Within r²SCAN, Sc$_4$NiIr$_2$ [I4/mmm] is found to have a shear modulus of 52 GPa and a Young's modulus of 134 GPa.